First-principles data

Task: estimate the r2SCAN+rVV10 result for FeNb3Se10 [Pm, #6].
Answer: mean Bader basin volume (Fe) 11.3 Å³, mean Bader basin volume (Nb) 13.0 Å³ and mean Bader basin volume (Se) 25.9 Å³

Task: estimate the r2SCAN result for Y12ScC7 [R-3, #148].
Answer: mean Bader basin volume (Y) 22.9 Å³, mean Bader basin volume (Sc) 10.7 Å³ and mean Bader basin volume (C) 21.2 Å³

Q: What does r2SCAN give for ordered Mg0.5Cd0.5S [R3m, #160]?
A: The mean Bader basin volume (Mg) is 6.5 Å³, the mean Bader basin volume (Cd) is 20.4 Å³ and the mean Bader basin volume (S) is 34.6 Å³.

Task: estimate the r2SCAN result for MgNi2PdN [P4/mmm, #123].
Answer: mean Bader basin volume (Mg) 4.9 Å³, mean Bader basin volume (Ni) 11.2 Å³, mean Bader basin volume (Pd) 20.9 Å³ and mean Bader basin volume (N) 9.9 Å³

Task: estimate the r2SCAN result for Co5NiAl6 [Cmmm].
Answer: mean Bader basin volume (Co) 17.9 Å³, mean Bader basin volume (Ni) 17.4 Å³ and mean Bader basin volume (Al) 5.2 Å³

Task: estimate the r2SCAN result for NdCr4Al8 [I4/mmm, #139].
Answer: mean Bader basin volume (Nd) 20.1 Å³, mean Bader basin volume (Cr) 16.6 Å³ and mean Bader basin volume (Al) 16.1 Å³

Q: What does r2SCAN give for Ta2Co5ZnB2 [P4/mbm, #127]?
A: The mean Bader basin volume (Ta) is 12.8 Å³, the mean Bader basin volume (Co) is 11.2 Å³, the mean Bader basin volume (Zn) is 11.6 Å³ and the mean Bader basin volume (B) is 7.8 Å³.

Q: What does r2SCAN give for PbCuAsS3 [Pmn21]?
A: The mean Bader basin volume (Pb) is 25.1 Å³, the mean Bader basin volume (Cu) is 13.3 Å³, the mean Bader basin volume (As) is 22.8 Å³ and the mean Bader basin volume (S) is 25.8 Å³.